1. TiSi3O8 in P2/m, No. 10: PET-OMAD-S (machine-learned potential) conventional cell volume 101.5 Å³, number of formula units Z 1
2. cubic antiperovskite Rb3OBr: PET-OMAD-S+D3(BJ) (machine-learned potential) cell volume 152.2 Å³, number of atoms in the cell 5, volume per atom 30.44 Å³
3. HfMo3 in Immm, No. 71: r²SCAN unit cell volume 134.0 Å³, number of formula units Z 2, volume per atom 16.75 Å³
4. Hg2ZnSe2Te in I-4m2, No. 119: r²SCAN cell volume 347.0 Å³, number of formula units Z 2, volume per atom 28.91 Å³
5. Mg16PdTi15O48 in R3, No. 146: r²SCAN unit-cell volume (hexagonal axes) 2448 Å³, number of atoms in the cell 240, volume per atom 10.20 Å³
6. Zr2ZnN in Cmcm: PET-OMat-S (machine-learned potential) unit cell volume (16 atoms) 252.0 Å³
7. MgTi3Fe4 in R-3m, No. 166: GGA-PBEsol cell volume V (hexagonal axes, Z = 3) 301.2 Å³
8. Sr2P in I4_1/amd, No. 141: GGA-PBEsol unit cell volume 469.8 Å³, number of atoms in the cell 12, volume per atom 39.15 Å³
9. YNi4Al in Cmmm, No. 65: MACE-MPA-0 (machine-learned potential) unit cell volume (Z = 2) 169.8 Å³, volume per atom 14.15 Å³
10. La3Ga2 in I4/mmm, No. 139: r²SCAN unit-cell volume 283.9 Å³, number of formula units Z 2
11. PbZnSSe in P3m1, No. 156: LDA unit cell volume (4 atoms) 109.0 Å³, volume per atom 27.25 Å³
12. K5Cl3Br2 in C2/m, No. 12: PET-MAD-S 1.6 (machine-learned potential) unit-cell volume 660.5 Å³, number of formula units Z 2, volume per atom 33.02 Å³
13. Na5YSb4Te10 in I4_1/a, No. 88: r²SCAN cell volume (Z = 8) 5056 Å³, volume per atom 31.60 Å³
14. Ti5Ni4Ir in P4/mmm, No. 123: r²SCAN unit cell volume 137.5 Å³, number of atoms in the cell 10
15. La2ZrTiSi2 in P-4m2: r²SCAN cell volume (6 atoms) 143.7 Å³
16. Ag2SnSTe2 in P3m1, No. 156: SG4 unit cell volume 138.2 Å³, number of formula units Z 1, volume per atom 23.04 Å³